At the r2SCAN level, Ta3W on amorphous ZrO2 (remark: a learned potential made the glass; this method failed a lab check: effective work function on HfO₂) shows an effective work function of 3.911 eV.
At the r2SCAN level, the HfO2–crystalline Nb3TiC4 interface (remark: a learned potential made the glass; this method failed its lab check) shows an effective work function of 3.994 eV.
At the r2SCAN level, the HfO2–crystalline W interface, interfacial oxygen 4.5 nm⁻² (remark: a learned potential made the glass; this method failed its lab check) shows an effective work function of 4.083 eV.
At the r2SCAN level, the Al2O3–largely disordered Mg3Pt interface, interfacial oxygen 2 nm⁻² (remark: a learned potential made the glass; this method failed its lab check) shows an effective work function of 3.560 eV.
At the r2SCAN level, the Al2O3–crystalline Hf3VN4 interface (remark: a learned potential made the glass; this method failed its lab check) shows an effective work function of 4.924 eV.
According to r2SCAN, the HfSiO4–crystalline RuTi interface (remark: a learned potential made the glass; this method failed its lab check) has an effective work function of 4.358 eV.
At the r2SCAN level, the ZrO2–Sr3Ru interface (remark: a learned potential made the glass; this method failed a lab check: effective work function on HfO₂) shows an effective work function of 3.556 eV.
At the r2SCAN level, the Al2O3–crystalline HfTaC2 interface, interfacial oxygen 4.5 nm⁻² (remark: a learned potential made the glass; this method failed its lab check) shows an effective work function of 3.853 eV.
At the r2SCAN level, the Al2O3–crystalline HfWN2 interface, interfacial oxygen 2 nm⁻² (remark: a learned potential made the glass; this method failed its lab check) shows an effective work function of 4.173 eV.
At the r2SCAN level, the ZrO2–Cr3Hf interface (remark: a learned potential made the glass; this method failed a lab check: effective work function on HfO₂) shows an effective work function of 3.84 eV.
At the r2SCAN level, the HfO2–crystalline Ta3MoC4 interface, interfacial oxygen 4.5 nm⁻² (remark: a learned potential made the glass; this method failed its lab check) shows an effective work function of 5.435 eV.
At the r2SCAN level, AuZr on amorphous HfO2 (remark: a learned potential made the glass; this method failed a lab check: effective work function on HfO₂) shows an effective work function of 3.62 eV.